First-principles data

Fm-3m Al(100) on Pnnm OsP2(101) / r2SCAN+rVV10 (remark: this method failed a lab check: work of separation) / W_sep 2.75 J/m2
Bi(0001)/AgAlS2(110) / r2SCAN+rVV10 (remark: this method failed a lab check: work of separation) / W_sep 0.38 J/m2
cubic La(100)/TaN(10-10) (P-6m2) / r2SCAN+rVV10 / W_sep 2.44 J/m2 / shortest interatomic distance across the interface 2.42 Å / contact potential difference Φ(La) − Φ(TaN) -2.56 eV
P-3m1 Sb2Te(0001) on P63/mmc Os(0001) / r2SCAN+rVV10 / W_sep 2.03 J/m2 / shortest interatomic distance across the interface 2.62 Å / contact potential difference Φ(Sb2Te) − Φ(Os) -1.46 eV
Mo5Si3(100)/Ti5Si4(001) / r2SCAN+rVV10 / W_sep 4.69 J/m2 / shortest interatomic distance across the interface 2.49 Å / contact potential difference Φ(Mo5Si3) − Φ(Ti5Si4) 0.21 eV
TiN(100)/Ba3Nb2O8(0001) / r2SCAN+rVV10 (remark: this method failed a lab check: work of separation) / W_sep 0.584 J/m2
Li(100)/LaMg2(100) / r2SCAN+rVV10 / W_sep 1.25 J/m2 / shortest interatomic distance across the interface 2.74 Å / contact potential difference Φ(Li) − Φ(LaMg2) -0.144 eV
Ca2Ge(100)/ZrSe2(0001) / r2SCAN+rVV10 / W_sep 1.07 J/m2 / shortest interatomic distance across the interface 2.85 Å
TaN(10-10) (P-6m2)/Bi2O2Te(112) / r2SCAN+rVV10 (remark: this method failed a lab check: work of separation) / W_sep 0.48 J/m2
CoPt(101)/Mg(0001) / r2SCAN+rVV10 / W_sep 2.98 J/m2 / shortest interatomic distance across the interface 2.51 Å / contact potential difference Φ(CoPt) − Φ(Mg) 1.15 eV
SnTe(110)/MoO3(100) / r2SCAN+rVV10 / W_sep 0.34 J/m2 / shortest interatomic distance across the interface 2.39 Å / interfacial dipole -1.85 eV
Cmcm Sr2Ta2O7(010) on Fm-3m CaS(100) / r2SCAN+rVV10 / W_sep 0.64 J/m2 / shortest interatomic distance across the interface 2.43 Å / interfacial dipole -0.11 eV
Fm-3m Al(111) on P-3m1 HfS2(0001) / r2SCAN+rVV10 (remark: this method failed a lab check: work of separation) / W_sep 0.51 J/m2
Fm-3m Ar(110) on R-3 ZnSnF6(01-12) / r2SCAN+rVV10 / W_sep 0.08 J/m2 / shortest interatomic distance across the interface 3.17 Å / interfacial dipole -0.14 eV
TiB(001)/CoCr2O4(100) / r2SCAN+rVV10 (remark: this method failed a lab check: work of separation) / W_sep 5.42 J/m2
Ta2N(10-10)/bcc W(110) / r2SCAN+rVV10 / W_sep 4.51 J/m2 / shortest interatomic distance across the interface 2.17 Å / contact potential difference Φ(Ta2N) − Φ(W) -0.707 eV
CaTe(100)/Ca4P2O(001), fit 2 / r2SCAN+rVV10 / W_sep 0.414 J/m2 / shortest interatomic distance across the interface 3.13 Å / interfacial dipole 0.365 eV
V3Si(111)/Mg(0001) / r2SCAN+rVV10 / W_sep 2.28 J/m2 / shortest interatomic distance across the interface 2.74 Å / contact potential difference Φ(V3Si) − Φ(Mg) 0.0406 eV
hexagonal BN(0001)/tetragonal ZrO2(101) / r2SCAN+rVV10 / W_sep 0.63 J/m2 / shortest interatomic distance across the interface 1.51 Å / interfacial dipole 0.07 eV
P63/mmc Cd(0001) on P42/nmc ZrO2(001) / r2SCAN+rVV10 (remark: this method failed a lab check: work of separation) / W_sep 0.49 J/m2
SrAu2O4(112)/Y2SiO5(20-1) / r2SCAN+rVV10 / W_sep 0.99 J/m2 / shortest interatomic distance across the interface 1.97 Å / interfacial dipole 0.92 eV
PtAs2(100)/LaCuO2(01-12) / r2SCAN+rVV10 / W_sep 0.854 J/m2 / shortest interatomic distance across the interface 1.86 Å / interfacial dipole 1.71 eV
CuBSe2(101)/ZnO(11-20) / r2SCAN+rVV10 / W_sep 1.05 J/m2 / shortest interatomic distance across the interface 1.94 Å / interfacial dipole 0.0215 eV
Tb2O2Te(101)/SiC2N4(110) / r2SCAN+rVV10 / W_sep 0.54 J/m2 / shortest interatomic distance across the interface 2.38 Å / interfacial dipole -2.50 eV
PtS2(0001)/InSe(0001) (P-6m2) / r2SCAN+rVV10 / W_sep 0.24 J/m2 / shortest interatomic distance across the interface 3.45 Å / interfacial dipole 0.06 eV
I-42m Cu2ZnSiTe4(001) on P4/nmm AcOCl(001) / r2SCAN+rVV10 / W_sep 0.47 J/m2 / shortest interatomic distance across the interface 2.40 Å / interfacial dipole 0.13 eV
Nb(110)/BeO(10-10), fit 2 / r2SCAN+rVV10 (remark: this method failed a lab check: work of separation) / W_sep 1.27 J/m2
I-4 ZnGa2Te4(100) on Ima2 Ba2In2O5(100) / r2SCAN+rVV10 / W_sep 0.91 J/m2 / shortest interatomic distance across the interface 1.81 Å / interfacial dipole -0.25 eV
BeSe(110)/Tm2O3(110) / r2SCAN+rVV10 / W_sep 1.92 J/m2 / shortest interatomic distance across the interface 1.54 Å / interfacial dipole 2.96 eV
LiF(100)/BeTe(100) / r2SCAN+rVV10 / W_sep 0.671 J/m2 / shortest interatomic distance across the interface 1.57 Å / interfacial dipole -3.41 eV
R-3m BaGeF6(11-20) on P-4m2 AlInP2(100) [zincblende (110)] / r2SCAN+rVV10 / W_sep 0.22 J/m2 / shortest interatomic distance across the interface 2.60 Å / interfacial dipole -0.20 eV
c-BN(110)/monoclinic HfZrO4(102) [ferroelectric hafnia (210)], fit 3 / r2SCAN+rVV10 / W_sep 1.28 J/m2 / shortest interatomic distance across the interface 1.50 Å / interfacial dipole 2.31 eV